At the r2SCAN+rVV10 level, rhombohedral BaSrBiI (R3m, No. 160) (temperature: 300) shows a maximum directional lattice thermal conductivity at 300 K from the Boltzmann transport equation with r2SCAN of 1.17 W/m-K, a direction-averaged phonon thermal conductivity of the isotopically pure crystal at 300 K from the Boltzmann transport equation with r2SCAN of 1.04 W/m-K, a four-phonon scattering fraction for heat-carrying modes at 300 K from the Boltzmann transport equation with r2SCAN of 14.9 %, a r2SCAN BTE mean free path Λ_50 at 50% thermal conductivity accumulation at 300 K of 16.0 nm, an a-axis lattice thermal conductivity at 300 K (r2SCAN, phonon BTE) of 1.17 W/m-K and a κ_ph(300 K) parallel to b from the Peierls–Boltzmann equation at the r²SCAN level of 1.17 W/m-K.